Simulation summary

Ta2WRu9 (P4/mmm), under biaxial strain of +0.5% in the (001) plane; SevenNet-0 (machine-learned potential); energy relative to the unstrained cell: 0.321 meV/atom; mean in-plane stress, positive in tension: 0.686 GPa
α-AlF3 (R-3c), +1.5% biaxial strain in the (0001) plane; BLYP (remark: doubtful); energy relative to the unstrained cell: 1.746 meV/atom; mean in-plane stress, positive in tension: 2.042 GPa
lithium iodide (LiI) (P63mc), +1.5% shear, axes [11-20] and [0001]; BLYP; energy relative to the unstrained cell: 0.127 meV/atom; shear stress: 0.082 GPa
aluminum nitride (AlN), under biaxial strain of +1% in the (0001) plane; PET-OMat-S+D3(BJ) (machine-learned potential); energy relative to the unstrained cell: 2.935 meV/atom; mean in-plane stress, positive in tension: 4.408 GPa